Calculations on hexagonal TiCuIn [No. 194] with r²SCAN yield a shear modulus of 56 GPa and a Young's modulus of 143 GPa.